First-principles data

## CaAl2SiO4(OH)4 (#88)
r²SCAN shifted to the HSE06 gap results
photon energy at which the direct absorption coefficient reaches 1 μm⁻¹: 7.22 eV
calculated absorption onset relative to the band gap: 0.52 eV
photon energy at which the direct absorption coefficient reaches 10 μm⁻¹: 7.79 eV
coefficient of direct absorption for 589 nm light: 0.00 per μm
ideal PCE at 0.5 μm absorber thickness (direct transitions only): 0.0 %

## BaPaTaO6 (#163)
r²SCAN shifted to the HSE06 gap results
photon energy at which the direct absorption coefficient reaches 1 μm⁻¹: 5.55 eV
calculated absorption onset relative to the band gap: 0.23 eV
photon energy at which the direct absorption coefficient reaches 10 μm⁻¹: 5.96 eV
coefficient of direct absorption for 589 nm light: 0.00 per μm
ideal PCE at 0.5 μm absorber thickness (direct transitions only): 0.0 %

## EuAt2·2H2O (#15)
r²SCAN shifted to the HSE06 gap results
photon energy at which the direct absorption coefficient reaches 1 μm⁻¹: 3.87 eV
calculated absorption onset relative to the band gap: 1.02 eV
photon energy at which the direct absorption coefficient reaches 10 μm⁻¹: 4.25 eV
coefficient of direct absorption for 589 nm light: 0.00 per μm
ideal PCE at 0.5 μm absorber thickness (direct transitions only): 0.6 %

## Cs3GdSb2O6 (#164)
r²SCAN shifted to the HSE06 gap results
photon energy at which the direct absorption coefficient reaches 1 μm⁻¹: 3.87 eV
calculated absorption onset relative to the band gap: 0.07 eV
photon energy at which the direct absorption coefficient reaches 10 μm⁻¹: 4.34 eV
coefficient of direct absorption for 589 nm light: 0.00 per μm
ideal PCE at 0.5 μm absorber thickness (direct transitions only): 0.1 %

## Ca4Al3CrSiBO14 (#1)
r²SCAN+U shifted to the HSE06 gap results
photon energy at which the direct absorption coefficient reaches 1 μm⁻¹: 4.04 eV
calculated absorption onset relative to the band gap: 0.17 eV
photon energy at which the direct absorption coefficient reaches 10 μm⁻¹: 6.49 eV
coefficient of direct absorption for 589 nm light: 0.00 per μm
ideal PCE at 0.5 μm absorber thickness (direct transitions only): 0.0 %

## RbLiNpBr5 (#15)
r²SCAN+rVV10 shifted to the HSE06 gap results
photon energy at which the direct absorption coefficient reaches 1 μm⁻¹: 4.63 eV
calculated absorption onset relative to the band gap: 0.84 eV
photon energy at which the direct absorption coefficient reaches 10 μm⁻¹: 5.07 eV
coefficient of direct absorption for 589 nm light: 0.00 per μm
ideal PCE at 0.5 μm absorber thickness (direct transitions only): 0.1 %

## BaPb2MnBr8 (#10)
r²SCAN+U+rVV10 shifted to the HSE06 gap results
photon energy at which the direct absorption coefficient reaches 1 μm⁻¹: 4.03 eV
calculated absorption onset relative to the band gap: 0.28 eV
photon energy at which the direct absorption coefficient reaches 10 μm⁻¹: 4.40 eV
coefficient of direct absorption for 589 nm light: 0.00 per μm
ideal PCE at 0.5 μm absorber thickness (direct transitions only): 0.0 %

## Zn3MnF8 (#8)
r²SCAN+U shifted to the HSE06 gap results
photon energy at which the direct absorption coefficient reaches 1 μm⁻¹: 5.82 eV
calculated absorption onset relative to the band gap: 1.39 eV
photon energy at which the direct absorption coefficient reaches 10 μm⁻¹: 7.43 eV
coefficient of direct absorption for 589 nm light: 0.00 per μm
ideal PCE at 0.5 μm absorber thickness (direct transitions only): 0.0 %

## CaLaAlO4 (#107)
r²SCAN shifted to the HSE06 gap results
photon energy at which the direct absorption coefficient reaches 1 μm⁻¹: 5.41 eV
calculated absorption onset relative to the band gap: 0.93 eV
photon energy at which the direct absorption coefficient reaches 10 μm⁻¹: 6.42 eV
coefficient of direct absorption for 589 nm light: 0.00 per μm
ideal PCE at 0.5 μm absorber thickness (direct transitions only): 0.0 %

## CsSrCuF6 (#74)
r²SCAN shifted to the HSE06 gap results
photon energy at which the direct absorption coefficient reaches 1 μm⁻¹: 3.63 eV
calculated absorption onset relative to the band gap: 0.03 eV
photon energy at which the direct absorption coefficient reaches 10 μm⁻¹: 4.26 eV
coefficient of direct absorption for 589 nm light: 0.00 per μm
ideal PCE at 0.5 μm absorber thickness (direct transitions only): 0.7 %

## RbCrF4 (#15)
r²SCAN+U shifted to the HSE06 gap results
photon energy at which the direct absorption coefficient reaches 1 μm⁻¹: 5.84 eV
calculated absorption onset relative to the band gap: 0.82 eV
photon energy at which the direct absorption coefficient reaches 10 μm⁻¹: 6.87 eV
coefficient of direct absorption for 589 nm light: 0.00 per μm
ideal PCE at 0.5 μm absorber thickness (direct transitions only): 0.0 %

## GaH2P3O10 (#14)
r²SCAN shifted to the HSE06 gap results
photon energy at which the direct absorption coefficient reaches 1 μm⁻¹: 8.02 eV
calculated absorption onset relative to the band gap: 0.63 eV
photon energy at which the direct absorption coefficient reaches 10 μm⁻¹: 8.84 eV
coefficient of direct absorption for 589 nm light: 0.00 per μm
ideal PCE at 0.5 μm absorber thickness (direct transitions only): 0.0 %

## Zr(SeO3)2 (#14)
r²SCAN shifted to the HSE06 gap results
photon energy at which the direct absorption coefficient reaches 1 μm⁻¹: 5.47 eV
calculated absorption onset relative to the band gap: 0.14 eV
photon energy at which the direct absorption coefficient reaches 10 μm⁻¹: 5.66 eV
coefficient of direct absorption for 589 nm light: 0.00 per μm
ideal PCE at 0.5 μm absorber thickness (direct transitions only): 0.0 %

## C8H20N2O4 (P-1)
r²SCAN+rVV10 shifted to the HSE06 gap results
photon energy at which the direct absorption coefficient reaches 1 μm⁻¹: 5.55 eV
calculated absorption onset relative to the band gap: 0.07 eV
photon energy at which the direct absorption coefficient reaches 10 μm⁻¹: 6.02 eV
coefficient of direct absorption for 589 nm light: 0.00 per μm
ideal PCE at 0.5 μm absorber thickness (direct transitions only): 0.0 %

## C3H4N4O (#14)
r²SCAN+rVV10 shifted to the HSE06 gap results
photon energy at which the direct absorption coefficient reaches 1 μm⁻¹: 5.34 eV
calculated absorption onset relative to the band gap: 0.10 eV
photon energy at which the direct absorption coefficient reaches 10 μm⁻¹: 5.46 eV
coefficient of direct absorption for 589 nm light: 0.00 per μm
ideal PCE at 0.5 μm absorber thickness (direct transitions only): 0.0 %

## BaCa2SnBr8 (#10)
r²SCAN+rVV10 shifted to the HSE06 gap results
photon energy at which the direct absorption coefficient reaches 1 μm⁻¹: 3.95 eV
calculated absorption onset relative to the band gap: 0.00 eV
photon energy at which the direct absorption coefficient reaches 10 μm⁻¹: 4.18 eV
coefficient of direct absorption for 589 nm light: 0.00 per μm
ideal PCE at 0.5 μm absorber thickness (direct transitions only): 0.0 %

## Cd2SiO4 (Fddd)
r²SCAN shifted to the HSE06 gap results
photon energy at which the direct absorption coefficient reaches 1 μm⁻¹: 4.07 eV
calculated absorption onset relative to the band gap: 0.86 eV
photon energy at which the direct absorption coefficient reaches 10 μm⁻¹: 4.95 eV
coefficient of direct absorption for 589 nm light: 0.00 per μm
ideal PCE at 0.5 μm absorber thickness (direct transitions only): 0.2 %

## Cu(BF4)F (P4/n)
r²SCAN shifted to the HSE06 gap results
photon energy at which the direct absorption coefficient reaches 1 μm⁻¹: 4.98 eV
calculated absorption onset relative to the band gap: 0.15 eV
coefficient of direct absorption for 589 nm light: 0.00 per μm
ideal PCE at 0.5 μm absorber thickness (direct transitions only): 0.0 %

## MgAlCrO4 (#74)
r²SCAN+U shifted to the HSE06 gap results
photon energy at which the direct absorption coefficient reaches 1 μm⁻¹: 5.60 eV
calculated absorption onset relative to the band gap: 0.41 eV
photon energy at which the direct absorption coefficient reaches 10 μm⁻¹: 5.79 eV
coefficient of direct absorption for 589 nm light: 0.00 per μm
ideal PCE at 0.5 μm absorber thickness (direct transitions only): 0.0 %

## K(NH3)2Br (C2/c)
r²SCAN+rVV10 shifted to the HSE06 gap results
photon energy at which the direct absorption coefficient reaches 1 μm⁻¹: 5.42 eV
calculated absorption onset relative to the band gap: 0.06 eV
photon energy at which the direct absorption coefficient reaches 10 μm⁻¹: 6.18 eV
coefficient of direct absorption for 589 nm light: 0.00 per μm
ideal PCE at 0.5 μm absorber thickness (direct transitions only): 0.0 %

## Cs3K2NpO6 (#12)
r²SCAN shifted to the HSE06 gap + spin-orbit coupling results
photon energy at which the direct absorption coefficient reaches 1 μm⁻¹: 3.44 eV
calculated absorption onset relative to the band gap: 0.49 eV
photon energy at which the direct absorption coefficient reaches 10 μm⁻¹: 4.61 eV
coefficient of direct absorption for 589 nm light: 0.00 per μm
ideal PCE at 0.5 μm absorber thickness (direct transitions only): 2.4 %

## PdCr(NH3)4O4 (#141)
r²SCAN+rVV10 shifted to the HSE06 gap results
photon energy at which the direct absorption coefficient reaches 1 μm⁻¹: 4.09 eV
calculated absorption onset relative to the band gap: 0.05 eV
photon energy at which the direct absorption coefficient reaches 10 μm⁻¹: 4.51 eV
coefficient of direct absorption for 589 nm light: 0.00 per μm
ideal PCE at 0.5 μm absorber thickness (direct transitions only): 0.0 %

## Mg2UTeO8 (#65)
r²SCAN shifted to the HSE06 gap results
photon energy at which the direct absorption coefficient reaches 1 μm⁻¹: 3.49 eV
calculated absorption onset relative to the band gap: 0.22 eV
photon energy at which the direct absorption coefficient reaches 10 μm⁻¹: 4.00 eV
coefficient of direct absorption for 589 nm light: 0.00 per μm
ideal PCE at 0.5 μm absorber thickness (direct transitions only): 1.1 %

## Ca5(HAsO4)2(AsO4)2·4H2O (#15)
r²SCAN shifted to the HSE06 gap results
photon energy at which the direct absorption coefficient reaches 1 μm⁻¹: 6.60 eV
calculated absorption onset relative to the band gap: 0.57 eV
photon energy at which the direct absorption coefficient reaches 10 μm⁻¹: 7.23 eV
coefficient of direct absorption for 589 nm light: 0.00 per μm
ideal PCE at 0.5 μm absorber thickness (direct transitions only): 0.0 %